Calculated properties

Formula; Symmetry; Functional; Result
CsRbLi2Se2; P4mm; LDA; "unit cell volume 154.9 Å³; number of formula units Z 1"
WMoS6; No. 99; PBE; "unit cell volume (8 atoms) 263.5 Å³; volume per atom 32.94 Å³"
Ti2TaW3; No. 65; EAM (force field); "unit cell volume (12 atoms) 200.0 Å³; volume per atom 16.67 Å³"
KNa2PS4; No. 121; PBEsol; unit cell volume (16 atoms) 392.2 Å³
Co4Ru5; No. 139; PET-MAD-S 1.6 (machine-learned potential); "unit cell volume 216.2 Å³; number of atoms in the cell 18; volume per atom 12.01 Å³"
NbTaC2; No. 166; r2SCAN; "unit cell volume (hexagonal axes) 134.2 Å³; number of formula units Z 3"
Sr3CaSe4; No. 221; PET-OMAD-S (machine-learned potential); "unit cell volume 229.8 Å³; number of formula units Z 1; volume per atom 28.72 Å³"
SiO2; C2/m; HSE06; unit cell volume (Z = 6) 146.2 Å³
Si6H22N2O6P2; P21/c; r2SCAN+D3(BJ); "unit cell volume 902.1 Å³; number of atoms in the cell 76"
ZrAuRh; No. 107; MS-B86bl; "unit cell volume (6 atoms) 104.6 Å³; volume per atom 17.43 Å³"
4H-Ag; P63/mmc; PET-MAD-S 1.6 (machine-learned potential); "unit cell volume (4 atoms) 69.84 Å³; volume per atom 17.46 Å³"
TaNbW2Mo2; Amm2; SevenNet-l3i5 (machine-learned potential); "unit cell volume 200.8 Å³; number of formula units Z 2"